Q: What does r2SCAN with HSE06 band edges give for MoN on 4H-SiC(0001) (remark: this method failed its lab check)?
A: The Schottky barrier height for electrons is 1.56 eV and the Schottky barrier height for holes is 1.57 eV.

Task: estimate the DFT-HSE06 result for BaSr2MgSi2O8 (P-3m1) (at the lattice parameters of BaCa2MgSi2O8) (remark: without LO-TO splitting).
Answer: highest Γ-point phonon frequency 1069 cm-1

Q: What does DFT-r2SCAN give for Y2ZrIr4Ga3 (P-4m2)?
A: The real part of the dielectric function at 633 nm is 4.3 and the Im(ε) at 633 nm is 16.

Task: estimate the r2SCAN+rVV10 result for MgH10As4O16 (P-1).
Answer: 1s orbital population per H atom (occupied states) 0.3, occupied H 1s band center relative to the valence band maximum -6.43 eV, 4s orbital population per As atom (occupied states) 0.6, occupied As 4s band center relative to the valence band maximum -8.91 eV, 4p orbital population per As atom (occupied states) 1.2 and occupied As 4p band center relative to the valence band maximum -4.76 eV

Task: estimate the r2SCAN+rVV10 with HSE06 band edges result for Pm-3n V3Sn(100) on P42/mnm MgTa2O6(101) (remark: this method failed a lab check: a barrier's change between two metals on one substrate).
Answer: Schottky barrier height for electrons 0.53 eV and Schottky barrier height for holes 3.92 eV

Task: estimate the DFT-r2SCAN result for Mg3Pd2Zn2Ga4 (P-3m1).
Answer: average Bader charge of Mg 1.59 e, average Bader charge of Pd -1.48 e, average Bader charge of Zn -0.08 e and average Bader charge of Ga -0.41 e

Q: What does DFT-r2SCAN give for Co3Ir on amorphous ZrO2 (remark: a learned potential made the glass; this method failed a lab check: effective work function on HfO₂)?
A: The effective gate work function φm,eff is 4.557 eV.

Q: What does r2SCAN+rVV10 give for C10H14MnO9 (P-1)?
A: The second-order elastic constant C24 is -8.7 GPa, the second-order elastic constant C25 is -0.2 GPa, the second-order elastic constant C26 is -6.9 GPa, the second-order elastic constant C34 is -16.5 GPa, the second-order elastic constant C35 is -19.6 GPa and the second-order elastic constant C36 is 6.3 GPa.

Task: estimate the HISS result for a (100)-oriented surface of HfTaNb (I4mm) (slab thickness = 6.7 Å) (remark: doubtful: it includes the strain energy of another functional's geometry).
Answer: surface formation energy 2.3 J m⁻²

Q: What does r2SCAN+rVV10 with HSE06 band edges give for Se on Zn's site in Zn2SnSe4 (I-4) (site 2c at 0 0.5 0.25)?
A: The N_unpaired (q = +2) is 0.00, the N_unpaired (q = +1) is 1, the N_unpaired (q = 0) is 0.00, the N_unpaired (q = -1) is 1 and the N_unpaired (q = -2) is 0.00.

Q: What does DFT-r2SCAN give for CsPdTc2O8 (C2/m)?
A: The formation energy from the elements is -1.5 eV atom⁻¹.

Task: estimate the DFT-r2SCAN result for Sr2LaMg9 (R-3m).
Answer: reflectance dip wavelength 540 nm and dip reflectance 57 %

Task: estimate the r2SCAN+rVV10 result for C5H3BrO2 (P21/c).
Answer: density of states effective mass for electrons 5.6 m₀, Nc at 300 K 3.3e+20 cm^-3, energy separation between the two lowest conduction bands 0.00 eV, effective mass of holes 6.0 m₀, DOS effective mass m*_DOS (holes) 5.6 m₀ and effective valence band density of states (300 K) 3.3e+20 cm^-3

Task: estimate the DFT-HSE06 result for Cs2Ce2CdS6 (C2/m).
Answer: calculated Eg^dir 2.36 eV and calculated energy gap including spin-orbit interaction 2.22 eV

Q: What does DFT-HSE06 give for Rb3KHg2F9 (P-3m1)?
A: The maximum absolute local magnetic moment on Hg (atomic-sphere integration) is 0.17 Bohr magnetons and the maximum absolute local magnetic moment on F (atomic-sphere integration) is 0.12 Bohr magnetons.

Task: estimate the DFT-r2SCAN result for ZrRhIrIn (I-4m2).
Answer: electric field gradient Vzz at In 0.76 ×10²¹ V/m², quadrupole asymmetry parameter for indium 0.00, In quadrupolar coupling magnitude 14.2 MHz and highest ν_NQR(In) 2.37 MHz

Task: estimate the DFT-HSE06 result for Sr7NbSi2N9 (P21/m).
Answer: calculated band-gap energy 2.7 eV

Q: What does SevenNet-l3i5 (machine-learned potential) give for TiNb2Mn3 (P4/mmm) (-0.5% strain applied along the [100] axis) (remark: without LO-TO splitting)?
A: The highest Γ-point phonon frequency is 295 cm-1.

Task: estimate the r2SCAN+rVV10 result for Ba6RhN2Br3 (C2/m).
Answer: formation energy from the elements -1.4 eV atom⁻¹

Task: estimate the DFT-r2SCAN result for Na2MnTiS4 (P2/m) (T/K = 300).
Answer: lattice thermal conductivity along the a axis within a single 100 nm grain 1.3 W/m-K, b-axis κph within one 100 nm crystallite 2.2 W/m-K and c-axis κph within one 100 nm crystallite 1.2 W/m-K

Q: What does DFT-HSE06 give for Sn substituting for In in InGa2AlP4 (P3m1) (1 in 4)?
A: The calculated widest DOS gap near the Fermi level EF is 1.591 eV and the calculated HOMO-LUMO gap is 0.000 eV.

Task: estimate the rSCAN result for TiNbGe (Pmm2).
Answer: density of states within about 0.2 eV of the Fermi energy 0.524 states/eV per atom

Task: estimate the r2SCAN+rVV10 result for FeAt2 (Ibam).
Answer: E_hull 0.0 meV atom⁻¹, volumetric mass density 6.91 g cm⁻³ and spin-orbit-corrected formation energy per atom -0.023 eV atom⁻¹

Q: What does r2SCAN+rVV10 give for amorphous Ta55Hf45 oxide (remark: a learned potential made the glass; this method failed its lab check; its conductivities tend to be low)?
A: The kAF (T = 600 K) is 0.861 W/m-K.